Simulation summary

Q: What does GFN1-xTB (tight binding) give for Ga4AlP2As3 (R3m)?
A: The unit cell volume (hexagonal axes) is 691.7 Å³ and the number of formula units Z is 3.

Task: estimate the r2SCAN result for TaCoGe (Pnma).
Answer: unit cell volume 165.2 Å³ and number of formula units Z 4

Task: estimate the r2SCAN result for BiTh2N2 (I4/mmm).
Answer: unit cell volume 234.6 Å³, number of atoms in the cell 10 and volume per atom 23.46 Å³

Task: estimate the HISS result for Sr2EuAl (P4mm).
Answer: unit cell volume 169.3 Å³, number of atoms in the cell 4 and volume per atom 42.32 Å³

Task: estimate the PET-OMat-S (machine-learned potential) result for the calcium lead telluride CaPbTe2 (Cmmm).
Answer: unit cell volume (8 atoms) 273.4 Å³

Q: What does PBEsol give for Pd3Pt2NiSiGe2 (Pm)?
A: The unit cell volume (Z = 1) is 127.4 Å³.

Q: What does PBEsol give for CdPbGe2P4 (I-4)?
A: The unit cell volume is 369.8 Å³, the number of formula units Z is 2 and the volume per atom is 23.11 Å³.

Task: estimate the PBE result for antiperovskite Fe3AlC.
Answer: unit cell volume (Z = 1) 53.37 Å³ and volume per atom 10.67 Å³

Q: What does r2SCAN give for Ba2Pd6GeTe (C2/m)?
A: The unit cell volume (Z = 2) is 460.0 Å³.

Task: estimate the r2SCAN result for the barium calcium oxide Ba2CaO3 (Immm).
Answer: unit cell volume (Z = 2) 224.5 Å³ and volume per atom 18.71 Å³

Q: What does r2SCAN give for TiTa7 (R-3m)?
A: The unit cell volume (hexagonal axes, 48 atoms) is 861.6 Å³.

Q: What does r²SCAN0 give for hcp terbium?
A: The unit cell volume is 67.74 Å³ and the number of atoms in the cell is 2.

Task: estimate the PBEsol result for the barium lutetium ruthenium oxide Ba2LuRuO6 (P4/mmm).
Answer: unit cell volume 141.0 Å³ and number of atoms in the cell 10

Q: What does HSE06 give for YB2C2 (I4/mcm)?
A: The unit cell volume is 202.6 Å³ and the number of atoms in the cell is 20.

Task: estimate the PBEsol result for CsBi2 (Fd-3m).
Answer: unit cell volume (24 atoms) 895.5 Å³ and volume per atom 37.31 Å³

Q: What does r²SCAN-L give for V3Cr2 (Fmmm)?
A: The unit cell volume (20 atoms) is 248.7 Å³.